Simulation summary

Ti$_{2}$Mo$_{2}$CN (I-4m2); MACE-MPA-0 (machine-learned potential) (remark: without LO-TO splitting); highest phonon wavenumber at q = 0 (without LO–TO splitting) 715 1/cm
Ga$_{2}$AlAs$_{2}$Sb (Imm2), -1.5% uniaxial strain along [100]; PBEsol (remark: without LO-TO splitting); highest phonon wavenumber at q = 0 (without LO–TO splitting) 360 1/cm
L10 AuCu (P4/mmm), +1% biaxial strain in the (001) plane; PET-OMat-S (machine-learned potential) (remark: without LO-TO splitting); highest phonon wavenumber at q = 0 (without LO–TO splitting) 186 1/cm
Al2PSb (P-4m2); PET-OMAD-S (machine-learned potential) (remark: without LO-TO splitting); highest phonon wavenumber at q = 0 (without LO–TO splitting) 385 1/cm
platinum dioxide (PtO$_{2}$), 2D sheet, -0.8% biaxial strain in its plane; MACE-MPA-0+D3(BJ) (machine-learned potential) (remark: without LO-TO splitting); highest phonon wavenumber at q = 0 (without LO–TO splitting) 550 1/cm
Ge$_{3}$C (P-4m2); PBEsol (remark: without LO-TO splitting); highest phonon wavenumber at q = 0 (without LO–TO splitting) 551 1/cm
RhO2 (P42/mnm); PBEsol (remark: without LO-TO splitting); highest phonon wavenumber at q = 0 (without LO–TO splitting) 738 1/cm
B2 LuAu (Pm-3m), +3% biaxial strain in the (001) plane; CHGNet 0.3.0 (machine-learned potential) (remark: without LO-TO splitting); highest phonon wavenumber at q = 0 (without LO–TO splitting) 53 1/cm
TiAgPt$_{2}$ (P-6m2); PET-OMat-S (machine-learned potential) (remark: without LO-TO splitting); highest phonon wavenumber at q = 0 (without LO–TO splitting) 284 1/cm
LiNd$_{3}$SiSe$_{4}$S$_{3}$ (P6$_{3}$); r2SCAN+rVV10 (remark: without LO-TO splitting); highest phonon wavenumber at q = 0 (without LO–TO splitting) 442 1/cm
CaSiF6 (Fm-3m); r²SCAN (remark: without LO-TO splitting); highest phonon wavenumber at q = 0 (without LO–TO splitting) 717 1/cm
LiMgPdSb (F-43m); PBEsol (remark: without LO-TO splitting); highest phonon wavenumber at q = 0 (without LO–TO splitting) 328 1/cm